First-principles data

We ran rVV10 on 1T-niobium ditelluride and found that its volume of the conventional unit cell is 83.85 Å³ and its number of formula units Z is 1.
We ran r2SCAN meta-GGA on SrCa₂F₇ (space group C2/m) and found that its volume of the conventional unit cell is 293.4 Å³ and its number of atoms in the cell is 20.
When CsBi₂O₅F (space group I4₁md) is calculated with r2SCAN meta-GGA, the volume of the conventional unit cell (36 atoms) is 646.6 Å³.
We ran DFT (PBEsol) on orthorhombic indium monosulfide and found that its volume of the conventional unit cell (8 atoms) is 183.5 Å³.
We ran r2SCAN meta-GGA on MgPtSi (space group Pnma) and found that its volume of the conventional unit cell (12 atoms) is 192.0 Å³.
When Zr3Si (space group I4/mmm) is calculated with vdW-DF-cx, the volume of the conventional unit cell is 157.7 Å³ and the number of atoms in the cell is 8.
When TlGaBi2 (space group P-4m2) is calculated with DFT (PBEsol), the volume of the conventional unit cell (Z = 1) is 111.0 Å³.
When Ca2Fe(CN)6 (space group P-31m) is calculated with r2SCAN meta-GGA, the volume of the conventional unit cell (Z = 1) is 234.5 Å³ and the volume per atom is 15.63 Å³.